DFT results

InGaO3 (R-3); DFT (PBE); volume of the conventional unit cell (hexagonal axes, 30 atoms): 348.7 Å³
Sn3TiSSe7 (Pm, No. 6); r2SCAN+D3(BJ); volume of the conventional unit cell (Z = 1): 299.1 Å³; volume per atom: 24.92 Å³
strontium peroxide (Immm, No. 71); r2SCANh; volume of the conventional unit cell: 362.9 Å³; number of formula units Z: 8
intermetallic Ba2Zn4Ga (P2_1/m, No. 11); DFT (r2SCAN); volume of the conventional unit cell: 357.8 Å³; number of atoms in the cell: 14